Ho6FeBi2 [#189]
functional: r2SCAN+rVV10
nearest neighbours (Ho–Fe): 2.83 Å
nearest neighbours (Ho–Bi): 3.23 Å

MoCrSi4 [#123]
functional: r²SCAN
nearest neighbours (Si–Si): 2.41 Å
nearest neighbours (Cr–Si): 2.51 Å
nearest neighbours (Mo–Si): 2.58 Å

Ce2FeIr3Si4 [#115]
functional: r²SCAN
nearest neighbours (Fe–Si): 2.36 Å
nearest neighbours (Ir–Si): 2.36 Å
nearest neighbours (Ce–Si): 3.15 Å

LaCu5Zn7 [Imm2]
functional: r²SCAN
nearest neighbours (Cu–Cu): 2.43 Å
nearest neighbours (Cu–Zn): 2.51 Å
nearest neighbours (Zn–Zn): 2.61 Å
nearest neighbours (La–Zn): 3.06 Å